Calculated properties

1. Zn6AuHf2 [P-3m1]: r²SCAN modulus of elasticity in shear 29.1 GPa, elastic modulus (E) 80.6 GPa, Poisson's ratio (μ) 0.39, theoretical density 10.9 g cm⁻³, B 116 GPa, universal elastic anisotropy index 1.9
2. Ga4Ru5Ti [P4/mmm]: r²SCAN modulus of elasticity in shear 107 GPa, elastic modulus (E) 277 GPa, Poisson's ratio (μ) 0.30, theoretical density 10.1 g cm⁻³, B 226 GPa, universal elastic anisotropy index 0.04
3. Pt4Fe2ReW [P4/mmm]: r²SCAN modulus of elasticity in shear 123 GPa, elastic modulus (E) 320 GPa
4. AgRb2I3 [Pnma]: r2SCAN+rVV10 modulus of elasticity in shear 6.7 GPa, elastic modulus (E) 17.6 GPa, Poisson's ratio (μ) 0.30, theoretical density 4.47 g cm⁻³, B 15.0 GPa, universal elastic anisotropy index 0.49; vs experimental value: density 4.23 g/cm³ (K2AgI3 type, single crystal, measured density)
5. CuRhNiTa [I-4m2]: r²SCAN modulus of elasticity in shear 86.6 GPa, elastic modulus (E) 232 GPa, Poisson's ratio (μ) 0.34, theoretical density 12.7 g cm⁻³, B 237 GPa, universal elastic anisotropy index 1.3
6. Zr2HfO6 [Imma]: r²SCAN modulus of elasticity in shear 42 GPa, elastic modulus (E) 117 GPa
7. TiTa2Pd [P4mm]: r²SCAN modulus of elasticity in shear 55.7 GPa, elastic modulus (E) 152 GPa, Poisson's ratio (μ) 0.36, theoretical density 12.7 g cm⁻³, B 183 GPa, universal elastic anisotropy index 0.97
8. ordered Cs0.375Rb0.625H [R-3m]: r2SCAN+rVV10 modulus of elasticity in shear 8.1 GPa, elastic modulus (E) 19.7 GPa, Poisson's ratio (μ) 0.22, theoretical density 3.08 g cm⁻³, B 11.9 GPa, universal elastic anisotropy index 0.94
9. Ga6ZrSc [P4/mmm]: r²SCAN modulus of elasticity in shear 36.6 GPa, elastic modulus (E) 97.2 GPa, Poisson's ratio (μ) 0.33, theoretical density 6.78 g cm⁻³, B 94.2 GPa, universal elastic anisotropy index 0.12
10. PuSi2 [I4_1/amd]: r²SCAN modulus of elasticity in shear 60.0 GPa, elastic modulus (E) 149 GPa, Poisson's ratio (μ) 0.24, theoretical density 8.79 g cm⁻³, B 96.5 GPa, universal elastic anisotropy index 0.23; vs experimental value: density 9.08 g/cm³ (ThSi2 type, X-ray density)
11. BeHgTe2 [Pna2_1]: r2SCAN+rVV10 modulus of elasticity in shear 24 GPa, elastic modulus (E) 63 GPa
12. Fe5Ga [Cmmm]: r²SCAN modulus of elasticity in shear 59 GPa
13. AgPt3Ca2Si4 [P-4m2]: r²SCAN modulus of elasticity in shear 45.1 GPa, elastic modulus (E) 121 GPa, Poisson's ratio (μ) 0.34, theoretical density 8.29 g cm⁻³, B 127 GPa, universal elastic anisotropy index 0.43
14. CuGd3O6 [P-1]: r2SCAN+U modulus of elasticity in shear 59 GPa, elastic modulus (E) 155 GPa
15. V2WSe3S3 [P63cm]: r2SCAN+rVV10 modulus of elasticity in shear 29 GPa, elastic modulus (E) 72 GPa
16. CaCo2B2 [I4/mmm]: r²SCAN modulus of elasticity in shear 84.8 GPa, elastic modulus (E) 203 GPa, Poisson's ratio (μ) 0.20, theoretical density 4.82 g cm⁻³, B 104 GPa, universal elastic anisotropy index 1.1
17. Fe4YGe2 [Pnnm]: r²SCAN modulus of elasticity in shear 66 GPa, elastic modulus (E) 166 GPa
18. Co2W [I4/mmm]: r²SCAN modulus of elasticity in shear 100 GPa, elastic modulus (E) 266 GPa
19. Mo2V3B6 [Cmmm]: r²SCAN modulus of elasticity in shear 223 GPa, elastic modulus (E) 538 GPa
20. GeNb2O6 [R3m]: r²SCAN modulus of elasticity in shear 47.7 GPa, elastic modulus (E) 115 GPa, Poisson's ratio (μ) 0.20, theoretical density 4.81 g cm⁻³, B 60.1 GPa, universal elastic anisotropy index 0.72
21. Ir2NbTi3 [P4mm]: r²SCAN modulus of elasticity in shear 89 GPa, elastic modulus (E) 234 GPa
22. Zn2AgRh [P4/mmm]: r²SCAN modulus of elasticity in shear 60.9 GPa, elastic modulus (E) 161 GPa, Poisson's ratio (μ) 0.32, theoretical density 9.97 g cm⁻³, B 152 GPa, universal elastic anisotropy index 1.2
23. SnTi2S4 [C2/m]: r²SCAN modulus of elasticity in shear 26.9 GPa, elastic modulus (E) 69.3 GPa, Poisson's ratio (μ) 0.29, theoretical density 3.84 g cm⁻³, B 52.4 GPa, universal elastic anisotropy index 3.0
24. Sr7Sb3O2 [I4/mmm]: r2SCAN+rVV10 modulus of elasticity in shear 26.9 GPa, elastic modulus (E) 67.7 GPa, Poisson's ratio (μ) 0.26, theoretical density 4.88 g cm⁻³, B 46.4 GPa, universal elastic anisotropy index 0.38